First-principles data

Formula  Space group  System  Method  Result
La2PdAs2  P63/mmc  (10-10) surface, ending in As (out of La2As) over 2 La (out of La2As) and Pd2As2  r2SCAN+rVV10  work function 3.57 eV
LaAu3F12  R-3c, rhombohedral  -  r²SCAN  calculated band gap 2.82 eV